DFT results

formula; symmetry; case; theory; remark; result
intermetallic Ca5Ag2Cd; Fmmm, orthorhombic; -; r²SCAN; -; "lattice parameter a 11.44 Å; unit-cell edge length b 11.45 Å; lattice parameter c 14.86 Å"
chromium molybdenum fluoride (CrMoF5); P21/c, monoclinic; -; r²SCAN+U; -; bulk modulus 38 GPa
cubic LaRu2(111) covered by hexagonal V2AlC(0001); -; -; r²SCAN+rVV10; -; "ideal work of separation (W_sep) 3.32 J m-2; shortest distance across the interface 2.22 Å; work function difference (V2AlC minus LaRu2) 2.69 eV"
Na2HfSi2O7; P-1; N on O's site, site 2i at 0.22 0.61 0.83; HSE06; further charges may be stable; "(0/−1) thermodynamic transition level above the valence band edge 2.31 eV; (0/−1) thermodynamic transition level below the conduction band edge 4.16 eV"
chalcopyrite Ga0.5Al0.5As; I-42d, tetragonal; -; GW (G0W0@r²SCAN); -; "computed smallest direct gap 2.35 eV; VBM quasiparticle weight Z 0.78; quasiparticle weight at the conduction band minimum 0.80; computed band gap with SOC 2.22 eV; computed direct gap E_g,dir with spin-orbit coupling included 2.25 eV"
CaB4O6F2; P-1, triclinic; hole carriers; HSE06 + SOC; The holes are so heavy that they may hop rather than move in bands, which the calculation assumes; "thermopower at 900 K for a doping level of 1e+18 cm⁻³ 827 μV/K; thermopower at 900 K for a doping level of 1e+19 cm⁻³ 628 μV/K; thermopower at 900 K for a doping level of 1e+20 cm⁻³ 430 μV/K; thermopower at 900 K for a doping level of 1e+21 cm⁻³ 226 μV/K"
Ag2HgSiS2Se2; C2; Te substituting for Se, 1 in 8; PBEsol; -; ΔE_sub 0.43 eV
magnesium telluride; R-3m, rhombohedral; at 300 K; r²SCAN+rVV10; -; "median speed of the phonons responsible for heat conduction along the easiest heat-flow direction 1.5 km/s; median lifetime of the phonons responsible for heat conduction along the easiest heat-flow direction 30 ps"